Simulation summary

Crystal & Symmetry & Functional & Remark & Result \\
\hline
Li5PS4Cl2 & Amm2 & r2SCAN+rVV10 & - & magnetic moment 0.00 μB per formula unit \\
Zr13Co2 & P-1 & DFT (r2SCAN) & - & magnetic moment 0.00 μB per formula unit \\
WRe2Os2C & P-6m2 & DFT (r2SCAN) & - & net magnetic moment 0.00 μB per formula unit \\
MnVSi2 & P2_1 & DFT (r2SCAN) & another spin order may be lower & total magnetic moment 1.95 μB per formula unit \\